First-principles data

O4 W1 Zr1 [No. 141] / r2SCAN+U and HSE06 / high-frequency dielectric constant ε∞ 5.42 / vibrational part of the static dielectric constant 17.4 / RI 2.33 / birefringence magnitude 0.017 / reflectance R (hν < Eg) 0.159 / electronic part of the polarisability (αel) 9.03 Å³ per formula unit
Ir2 La5 O12 [No. 12] / DFT (r2SCAN) / ΔE_hull 0.0 meV atom⁻¹ / cohesive energy per atom 6.39 eV per atom / volumetric mass density 7.20 g/cm3 / DFT+SOC formation energy -2.823 eV per atom / atomization energy per atom with SOC 6.30 eV per atom
Pd8PtZn2 [C2/m] / DFT (r2SCAN) / mean net atomic charge of Pd from Bader analysis -0.11 e / mean net atomic charge of Pt from Bader analysis -0.39 e / mean net atomic charge of Zn from Bader analysis 0.62 e
Bi1 Sb3 Te6 [No. 8], holes in the valence band / r2SCAN+SOC (remark: The undoped crystal's own electrons and holes change the coefficient by 10 μV/K or more up to 10¹⁸ per cm³ at 300 K, up to 10¹⁹ at 600 K and up to 10²⁰ at 900 K, and the second set's often at heavier doping and lower temperature too. Those values hang on the gap, and on giving electrons and holes the same relaxation time. r2SCAN usually makes a gap too narrow. HSE06 gives these bands a gap of 0.12 eV) / (PF/τ)_max (300 K) 21 ×10¹⁰ W/(m K² s) / (PF/τ)_max (600 K) 38 ×10¹⁰ W/(m K² s) / (PF/τ)_max (900 K) 47 ×10¹⁰ W/(m K² s)